Simulation summary

In3GaPSb2As (Pm, No. 6) by GGA-PBEsol => unit cell volume 231.8 Å³, number of atoms in the cell 8